Calculated properties

- Al1 Si1 Y1 in P-6m2: r2SCAN+D3(BJ)-ATM (remark: doubtful) Drude plasma energy (in the basal plane) 2.126 eV, Drude plasma energy (along c) 2.022 eV, resistivity times mean free path, ρλ (along c) 64.98 10⁻¹⁶ Ω m²